Calculated properties

[HSE06 with spin–orbit coupling] CuPtAsS2 [Cmc21], holes: thermoelectric power at 300 K and a carrier density of 1e+18 cm⁻³ = 413 uV/K, thermoelectric power at 300 K and a carrier density of 1e+19 cm⁻³ = 221 uV/K, thermoelectric power at 300 K and a carrier density of 1e+20 cm⁻³ = 71 uV/K, thermoelectric power at 300 K and a carrier density of 1e+21 cm⁻³ = 30 uV/K
[HSE06 with spin–orbit coupling] K2MoO2S2 [C2/c], holes: thermoelectric power at 300 K and a carrier density of 1e+18 cm⁻³ = 648 uV/K, thermoelectric power at 300 K and a carrier density of 1e+19 cm⁻³ = 449 uV/K, thermoelectric power at 300 K and a carrier density of 1e+20 cm⁻³ = 251 uV/K, thermoelectric power at 300 K and a carrier density of 1e+21 cm⁻³ = 69 uV/K
[HSE06 with spin–orbit coupling] Zn4InAs3 [R-3m], electrons: thermoelectric power at 300 K and a carrier density of 1e+18 cm⁻³ = -6 uV/K, thermoelectric power at 300 K and a carrier density of 1e+20 cm⁻³ = -7 uV/K, thermoelectric power at 300 K and a carrier density of 1e+21 cm⁻³ = -12 uV/K
[HSE06 with spin–orbit coupling] triclinic ZnSnF4 [P-1], free carriers (electrons): thermoelectric power at 300 K and a carrier density of 1e+18 cm⁻³ = -457 uV/K, thermoelectric power at 300 K and a carrier density of 1e+19 cm⁻³ = -262 uV/K, thermoelectric power at 300 K and a carrier density of 1e+20 cm⁻³ = -95 uV/K, thermoelectric power at 300 K and a carrier density of 1e+21 cm⁻³ = -48 uV/K
[HSE06 with spin–orbit coupling] hexagonal Sr4Nb2O9 [P6_3/m], free carriers (electrons): thermoelectric power at 300 K and a carrier density of 1e+18 cm⁻³ = -584 uV/K, thermoelectric power at 300 K and a carrier density of 1e+19 cm⁻³ = -387 uV/K, thermoelectric power at 300 K and a carrier density of 1e+20 cm⁻³ = -204 uV/K, thermoelectric power at 300 K and a carrier density of 1e+21 cm⁻³ = -90 uV/K
[r2SCAN with spin–orbit coupling] huntite (CaMg3(CO3)4), free carriers (electrons): thermoelectric power at 300 K and a carrier density of 1e+18 cm⁻³ = -609 uV/K, thermoelectric power at 300 K and a carrier density of 1e+19 cm⁻³ = -411 uV/K, thermoelectric power at 300 K and a carrier density of 1e+20 cm⁻³ = -222 uV/K, thermoelectric power at 300 K and a carrier density of 1e+21 cm⁻³ = -84 uV/K
[HSE06 with spin–orbit coupling] hexagonal strontium nickelate [P6_3/mmc], free carriers (electrons): thermoelectric power at 300 K and a carrier density of 1e+18 cm⁻³ = -684 uV/K, thermoelectric power at 300 K and a carrier density of 1e+19 cm⁻³ = -486 uV/K, thermoelectric power at 300 K and a carrier density of 1e+20 cm⁻³ = -292 uV/K, thermoelectric power at 300 K and a carrier density of 1e+21 cm⁻³ = -121 uV/K
[HSE06 with spin–orbit coupling] Mg5Pd10Si16 [F-43m], electrons: thermoelectric power at 300 K and a carrier density of 1e+18 cm⁻³ = -77 uV/K, thermoelectric power at 300 K and a carrier density of 1e+19 cm⁻³ = -77 uV/K, thermoelectric power at 300 K and a carrier density of 1e+20 cm⁻³ = -75 uV/K, thermoelectric power at 300 K and a carrier density of 1e+21 cm⁻³ = -36 uV/K
[r2SCAN with spin–orbit coupling] Mg2Te3O8 [C2/c], electrons: thermoelectric power at 300 K and a carrier density of 1e+18 cm⁻³ = -632 uV/K, thermoelectric power at 300 K and a carrier density of 1e+19 cm⁻³ = -435 uV/K, thermoelectric power at 300 K and a carrier density of 1e+20 cm⁻³ = -249 uV/K, thermoelectric power at 300 K and a carrier density of 1e+21 cm⁻³ = -109 uV/K
[r2SCAN with spin–orbit coupling] BaB6 [Pm-3m], holes (remark: The undoped crystal's own electrons and holes change the coefficient by 10 μV/K or more up to 10¹⁹ per cm³ at 300 K, up to 10²⁰ at 600 K and up to 10²⁰ at 900 K, and the second set's often at heavier doping and lower temperature too. Those values, of which some even have their sign reversed, hang on the gap, and on giving electrons and holes the same relaxation time. r2SCAN usually makes a gap too narrow. HSE06 gives these bands a gap of 0.40 eV): thermoelectric power at 300 K and a carrier density of 1e+18 cm⁻³ = 18 uV/K, thermoelectric power at 300 K and a carrier density of 1e+19 cm⁻³ = 106 uV/K, thermoelectric power at 300 K and a carrier density of 1e+20 cm⁻³ = 128 uV/K, thermoelectric power at 300 K and a carrier density of 1e+21 cm⁻³ = 47 uV/K
[HSE06 with spin–orbit coupling] tetragonal Nb2Co2InSb [I-42d], free carriers (electrons): thermoelectric power at 300 K and a carrier density of 1e+18 cm⁻³ = -556 uV/K, thermoelectric power at 300 K and a carrier density of 1e+19 cm⁻³ = -362 uV/K, thermoelectric power at 300 K and a carrier density of 1e+20 cm⁻³ = -191 uV/K, thermoelectric power at 300 K and a carrier density of 1e+21 cm⁻³ = -59 uV/K
[r2SCAN with spin–orbit coupling] Ag2GeSiTe4 [Fmm2], electrons (remark: The undoped crystal's own electrons and holes change the coefficient by 10 μV/K or more up to 10¹⁸ per cm³ at 300 K, up to 10¹⁹ at 600 K and up to 10¹⁹ at 900 K, and the second set's often at heavier doping and lower temperature too. Those values hang on the gap, and on giving electrons and holes the same relaxation time. r2SCAN usually makes a gap too narrow. HSE06 gives these bands a gap of 0.41 eV): thermoelectric power at 300 K and a carrier density of 1e+18 cm⁻³ = -167 uV/K, thermoelectric power at 300 K and a carrier density of 1e+19 cm⁻³ = -139 uV/K, thermoelectric power at 300 K and a carrier density of 1e+20 cm⁻³ = -45 uV/K
[r2SCAN with spin–orbit coupling] monoclinic LaGeS3 [P2_1/c], free holes: thermoelectric power at 300 K and a carrier density of 1e+18 cm⁻³ = 516 uV/K, thermoelectric power at 300 K and a carrier density of 1e+19 cm⁻³ = 320 uV/K, thermoelectric power at 300 K and a carrier density of 1e+20 cm⁻³ = 141 uV/K, thermoelectric power at 300 K and a carrier density of 1e+21 cm⁻³ = 38 uV/K
[r2SCAN with spin–orbit coupling] orthorhombic Ca2ScGaS5 [Cmc2_1], free holes: thermoelectric power at 300 K and a carrier density of 1e+18 cm⁻³ = 525 uV/K, thermoelectric power at 300 K and a carrier density of 1e+19 cm⁻³ = 333 uV/K, thermoelectric power at 300 K and a carrier density of 1e+20 cm⁻³ = 176 uV/K, thermoelectric power at 300 K and a carrier density of 1e+21 cm⁻³ = 64 uV/K
[HSE06 with spin–orbit coupling] orthorhombic BiAlO3 [Pmc2_1], free holes: thermoelectric power at 300 K and a carrier density of 1e+18 cm⁻³ = 456 uV/K, thermoelectric power at 300 K and a carrier density of 1e+19 cm⁻³ = 261 uV/K, thermoelectric power at 300 K and a carrier density of 1e+20 cm⁻³ = 97 uV/K, thermoelectric power at 300 K and a carrier density of 1e+21 cm⁻³ = 64 uV/K
[r2SCAN with spin–orbit coupling] cubic Dy3InC [Pm-3m], free holes (remark: The undoped crystal's own electrons and holes change the coefficient by 10 μV/K or more up to 10²⁰ per cm³ at 300 K, up to 10²⁰ at 600 K and up to 10²¹ at 900 K, and the second set's often at heavier doping and lower temperature too. Those values, of which some even have their sign reversed, hang on the overlap, and on giving electrons and holes the same relaxation time. r2SCAN can close a real gap. In the DFT code and without spin-orbit coupling, HSE06 gives these bands no gap): thermoelectric power at 300 K and a carrier density of 1e+18 cm⁻³ = -45 uV/K, thermoelectric power at 300 K and a carrier density of 1e+19 cm⁻³ = -41 uV/K, thermoelectric power at 300 K and a carrier density of 1e+20 cm⁻³ = 3 uV/K, thermoelectric power at 300 K and a carrier density of 1e+21 cm⁻³ = 52 uV/K
[HSE06 with spin–orbit coupling] orthorhombic YCuS2 [Pnma], free carriers (electrons): thermoelectric power at 300 K and a carrier density of 1e+18 cm⁻³ = -604 uV/K, thermoelectric power at 300 K and a carrier density of 1e+19 cm⁻³ = -406 uV/K, thermoelectric power at 300 K and a carrier density of 1e+20 cm⁻³ = -213 uV/K, thermoelectric power at 300 K and a carrier density of 1e+21 cm⁻³ = -54 uV/K
[HSE06 with spin–orbit coupling] LiGe2N3 [Cmc21], electrons: thermoelectric power at 300 K and a carrier density of 1e+18 cm⁻³ = -346 uV/K, thermoelectric power at 300 K and a carrier density of 1e+19 cm⁻³ = -162 uV/K, thermoelectric power at 300 K and a carrier density of 1e+20 cm⁻³ = -45 uV/K
[r2SCAN with spin–orbit coupling] skutterudite cobalt triarsenide, free holes (remark: The undoped crystal's own electrons and holes change the coefficient by 10 μV/K or more up to 10¹⁹ per cm³ at 600 K and up to 10¹⁹ at 900 K, and the second set's often at heavier doping and lower temperature too. Those values hang on the gap, and on giving electrons and holes the same relaxation time. r2SCAN usually makes a gap too narrow. HSE06 gives these bands a gap of 0.58 eV): thermoelectric power at 300 K and a carrier density of 1e+18 cm⁻³ = 160 uV/K, thermoelectric power at 300 K and a carrier density of 1e+19 cm⁻³ = 65 uV/K, thermoelectric power at 300 K and a carrier density of 1e+20 cm⁻³ = 27 uV/K
[r2SCAN with spin–orbit coupling] triclinic Hf3TiO8 [P-1], free carriers (electrons) (remark: The electrons are so heavy that they may hop rather than move in bands, which the calculation assumes): thermoelectric power at 300 K and a carrier density of 1e+18 cm⁻³ = -767 uV/K, thermoelectric power at 300 K and a carrier density of 1e+19 cm⁻³ = -568 uV/K, thermoelectric power at 300 K and a carrier density of 1e+20 cm⁻³ = -370 uV/K, thermoelectric power at 300 K and a carrier density of 1e+21 cm⁻³ = -171 uV/K
[r2SCAN with spin–orbit coupling] CuAu-ordered GaAlN2 [P-4m2], free carriers (electrons): thermoelectric power at 300 K and a carrier density of 1e+18 cm⁻³ = -324 uV/K, thermoelectric power at 300 K and a carrier density of 1e+19 cm⁻³ = -144 uV/K, thermoelectric power at 300 K and a carrier density of 1e+20 cm⁻³ = -39 uV/K
[HSE06 with spin–orbit coupling] monoclinic yttrium oxyfluoride [P2_1/c], free holes: thermoelectric power at 300 K and a carrier density of 1e+18 cm⁻³ = 771 uV/K, thermoelectric power at 300 K and a carrier density of 1e+19 cm⁻³ = 573 uV/K, thermoelectric power at 300 K and a carrier density of 1e+20 cm⁻³ = 375 uV/K, thermoelectric power at 300 K and a carrier density of 1e+21 cm⁻³ = 182 uV/K
[HSE06 with spin–orbit coupling] rh-indium oxide, free holes: thermoelectric power at 300 K and a carrier density of 1e+18 cm⁻³ = 820 uV/K, thermoelectric power at 300 K and a carrier density of 1e+19 cm⁻³ = 622 uV/K, thermoelectric power at 300 K and a carrier density of 1e+20 cm⁻³ = 424 uV/K, thermoelectric power at 300 K and a carrier density of 1e+21 cm⁻³ = 229 uV/K
[HSE06 with spin–orbit coupling] Ge2As2Se5 [P-3m1], electrons: thermoelectric power at 300 K and a carrier density of 1e+18 cm⁻³ = -491 uV/K, thermoelectric power at 300 K and a carrier density of 1e+19 cm⁻³ = -296 uV/K, thermoelectric power at 300 K and a carrier density of 1e+20 cm⁻³ = -118 uV/K, thermoelectric power at 300 K and a carrier density of 1e+21 cm⁻³ = -53 uV/K
[r2SCAN with spin–orbit coupling] monoclinic niobium(III) oxide [C2/c], free holes (remark: The undoped crystal's own electrons and holes change the coefficient by 10 μV/K or more up to 10²¹ per cm³ at 300 K, up to 10²¹ at 600 K and up to 10²¹ at 900 K, and the second set's often at heavier doping and lower temperature too. Those values, of which some even have their sign reversed, hang on the overlap, and on giving electrons and holes the same relaxation time. r2SCAN can close a real gap. HSE06 gives these bands no gap): thermoelectric power at 300 K and a carrier density of 1e+18 cm⁻³ = 2 uV/K, thermoelectric power at 300 K and a carrier density of 1e+19 cm⁻³ = 2 uV/K, thermoelectric power at 300 K and a carrier density of 1e+20 cm⁻³ = 1 uV/K, thermoelectric power at 300 K and a carrier density of 1e+21 cm⁻³ = -2 uV/K
[r2SCAN with spin–orbit coupling] Sb4SiTe7 [P-3m1], electrons (remark: The undoped crystal's own electrons and holes change the coefficient by 10 μV/K or more up to 10¹⁹ per cm³ at 300 K, up to 10¹⁹ at 600 K and up to 10²⁰ at 900 K, and the second set's often at heavier doping and lower temperature too. Those values, of which some even have their sign reversed, hang on the gap, and on giving electrons and holes the same relaxation time. r2SCAN usually makes a gap too narrow. HSE06 gives these bands a gap of 0.08 eV): thermoelectric power at 300 K and a carrier density of 1e+19 cm⁻³ = -133 uV/K, thermoelectric power at 300 K and a carrier density of 1e+20 cm⁻³ = -61 uV/K
[HSE06 with spin–orbit coupling] beta-arsenic telluride [R-3m], free carriers (electrons): thermoelectric power at 300 K and a carrier density of 1e+18 cm⁻³ = -377 uV/K, thermoelectric power at 300 K and a carrier density of 1e+19 cm⁻³ = -198 uV/K, thermoelectric power at 300 K and a carrier density of 1e+20 cm⁻³ = -90 uV/K, thermoelectric power at 300 K and a carrier density of 1e+21 cm⁻³ = -40 uV/K
[r2SCAN with spin–orbit coupling] trigonal Ca2In2S5 [P-3m1], free holes (remark: The undoped crystal's own electrons and holes change the coefficient by 10 μV/K or more up to 10¹⁸ per cm³ at 900 K, and the second set's often at heavier doping and lower temperature too. Those values hang on the gap, and on giving electrons and holes the same relaxation time. r2SCAN usually makes a gap too narrow. HSE06 gives these bands a gap of 1.64 eV): thermoelectric power at 300 K and a carrier density of 1e+18 cm⁻³ = 537 uV/K, thermoelectric power at 300 K and a carrier density of 1e+19 cm⁻³ = 341 uV/K, thermoelectric power at 300 K and a carrier density of 1e+20 cm⁻³ = 168 uV/K, thermoelectric power at 300 K and a carrier density of 1e+21 cm⁻³ = 35 uV/K
[HSE06 with spin–orbit coupling] orthorhombic BaYAgSe3 [Cmcm], free holes: thermoelectric power at 300 K and a carrier density of 1e+18 cm⁻³ = 417 uV/K, thermoelectric power at 300 K and a carrier density of 1e+19 cm⁻³ = 231 uV/K, thermoelectric power at 300 K and a carrier density of 1e+20 cm⁻³ = 106 uV/K, thermoelectric power at 300 K and a carrier density of 1e+21 cm⁻³ = 32 uV/K
[r2SCAN with spin–orbit coupling] monoclinic BaPt4As6 [C2/c], free holes (remark: The undoped crystal's own electrons and holes change the coefficient by 10 μV/K or more up to 10¹⁸ per cm³ at 600 K and up to 10¹⁹ at 900 K, and the second set's often at heavier doping and lower temperature too. Those values, of which some even have their sign reversed, hang on the gap, and on giving electrons and holes the same relaxation time. r2SCAN usually makes a gap too narrow. HSE06 gives these bands a gap of 0.64 eV): thermoelectric power at 300 K and a carrier density of 1e+18 cm⁻³ = 469 uV/K, thermoelectric power at 300 K and a carrier density of 1e+19 cm⁻³ = 280 uV/K, thermoelectric power at 300 K and a carrier density of 1e+20 cm⁻³ = 139 uV/K, thermoelectric power at 300 K and a carrier density of 1e+21 cm⁻³ = 37 uV/K
[HSE06 with spin–orbit coupling] monoclinic iridium diphosphide [P2_1/c], free holes: thermoelectric power at 300 K and a carrier density of 1e+18 cm⁻³ = 461 uV/K, thermoelectric power at 300 K and a carrier density of 1e+19 cm⁻³ = 269 uV/K, thermoelectric power at 300 K and a carrier density of 1e+20 cm⁻³ = 123 uV/K, thermoelectric power at 300 K and a carrier density of 1e+21 cm⁻³ = 54 uV/K
[HSE06 with spin–orbit coupling] WO3 [Pbcm], electrons: thermoelectric power at 300 K and a carrier density of 1e+18 cm⁻³ = -511 uV/K, thermoelectric power at 300 K and a carrier density of 1e+19 cm⁻³ = -316 uV/K, thermoelectric power at 300 K and a carrier density of 1e+20 cm⁻³ = -141 uV/K, thermoelectric power at 300 K and a carrier density of 1e+21 cm⁻³ = -21 uV/K